First-principles data

When corundum-type In₂S₃ is calculated with r2SCAN, the energy above hull is 21 meV/atom, the cohesive energy is 3.48 eV/atom and the density is 4.85 g/cm³. Measurements on In2S3 (I41/amd) find a cohesive energy of 3.45 eV per atom (heats of formation). Measurements on In2S3 (β, I41/amd) find a density of 4.61 g/cm³.